DFT results

Compound  Symmetry  Case  Functional  Remark  Result
Sc3RuSi3  C2/m  -  DFT-r2SCAN  metallic, and in good metals electrons carry most of the heat  bulk/shear modulus ratio 1.57; longitudinal sound velocity vL 7.21 km s⁻¹; shear-wave speed cs 4.23 km s⁻¹; vm 4.69 km s⁻¹; Debye temperature 539 K; lower limit of lattice thermal conductivity 1.3 W/(m·K)
MgPd4Au3 (101) surface  I4/mmm  top layer a half layer of Au, then Pd, Au, Pd and Mg  DFT-r2SCAN  -  surface energy σ 1.58 J/m2
Sr3As4  Fdd2  -  a fit to the RPA's screening (on r2SCAN's bands)  -  screening wavenumber 1.18 Å⁻¹
La2Y2Rh3  I213  -  DFT-r2SCAN  -  K0 67 GPa
Sr2MnGaTe5  Cmc21  at 300 K  r2SCAN+rVV10  -  median vg (heat carriers, lowest-κ direction) 0.86 km s⁻¹; κ-weighted median phonon lifetime for transport along the least conductive direction 13 ps
SnSe (010) (Cmcm)/Dy2O3 (110) interface  -  -  r2SCAN+rVV10  -  work of separation W_sep 0.75 J/m2; shortest interatomic distance across the interface 2.10 angstrom; dipole-induced potential shift at the interface 1.47 eV
Rb4NaZn3F12  Im-3m  -  DFT-r2SCAN  -  colour parameter L* 22; a* value 6; colour coordinate b* -18; CIELAB chroma 19
BaAg2SbTe4  I222  -  r2SCAN+rVV10  -  bare intraband plasma frequency ħω_p 1.98 eV; minimum unscreened plasma energy over polarizations 1.65 eV; lowest-energy plasmon 12.58 eV; percentage of solar radiation absorbed by an opaque slab 65 %; light transmittance τv of a 10 nm layer 45 %; bandwidth of hyperbolic dispersion 0.00 eV
ordered Sc2Hf0.5Ti0.5In3  I4/mmm  +0.75% biaxial strain in the (001) plane  DFT-HSE06  -  total magnetic moment per atom 0.07 Bohr magnetons per atom
KRh2Se4  P2/m  -  r2SCAN+rVV10  -  ⟨V_Bader⟩(K) 22.9 Å³; ⟨V_Bader⟩(Rh) 15.3 Å³; ⟨V_Bader⟩(Se) 29.0 Å³
Ba3As2O6  P-1  -  DFT-r2SCAN  -  K0 52 GPa
Mg3Pb4S3Se4  R3m  -  DFT (LDA)  doubtful: it includes the strain energy of another functional's geometry  ΔEf -0.95 eV atom⁻¹